Calculated properties

When Sc3InO (space group Cm) is calculated with DFT-r2SCAN, the (ρλ)_max (worst transport axis) is 46.3 ×10⁻¹⁶ Ω m² and the transport spin polarization Pt is -21 %.

When ordered W0.25Mo0.75Re (space group C2) is calculated with DFT-r2SCAN, the G is 134 GPa and the E is 354 GPa.

When Ba2CrMoO6 (space group I4/mmm) is calculated with r2SCAN+U and HSE06, the clamped-ion dielectric permittivity ε(∞) is 5.45, the ionic dielectric constant is 18.9, the optical refractive index is 2.33, the linear birefringence is 0.027, the sub-bandgap reflectance is 0.160 and the electronic polarizability volume is 18.4 Å³ per formula unit.

When CoInTeO6 (space group P312) is calculated with DFT-HSE06, the clamped-ion dielectric permittivity ε(∞) is 4.39, the optical refractive index is 2.10, the linear birefringence is 0.213, the sub-bandgap reflectance is 0.125 and the electronic polarizability volume is 12.6 Å³ per formula unit.